Ce2Te5 (space group Cmcm) by r²SCAN+rVV10 -> elongation ratio of the Wulff shape 1.02, flatness of the minimum-surface-energy crystal shape 3.14, proportion of the equilibrium particle surface occupied by the dominant facet type 59 %, mean specific surface energy of the Wulff polyhedron 0.34 J m⁻², E_form (5 nm NP) -1.210 eV per atom, ECS sphericity 0.74
HfZr2RhAu2Al3 (space group Amm2) by r2SCAN -> maximum ρλ over the transport axes 54.5 ×10⁻¹⁶ Ω m²
Cu2HfTe2Se (space group C2/m), Se_Te defect, site 4i at 0.42 0 0.63, in the growth that favours it most by r²SCAN with HSE06 band edges -> ΔEf(q = 0) with the Fermi energy at the VBM 0.16 eV
MgPdZn (space group Cmcm) by r2SCAN -> elastic stiffness constant C44 58.3 GPa, elastic stiffness constant C55 71.7 GPa, elastic stiffness constant C66 71.2 GPa